VRuO3(0 1 0) (No. 2), 8.5 Å thin film by r2SCAN (remark: doubtful) -> surface energy σ 1.7 J m⁻²
Nb2Si(1 0 0) (No. 140), 6.1 Å thin film by PBEsol -> surface energy σ 3.2 J m⁻²
EuCuIn4(0 0 1) (No. 63), outermost layer half a layer of In, subsurface In and EuCuIn by r2SCAN -> surface energy σ 0.9 J m⁻²
YNi2SiP(1 0 0) (No. 107), 7.7 Å thin film by MACE-MPA-0 (machine-learned potential) -> surface energy σ 1.6 J m⁻²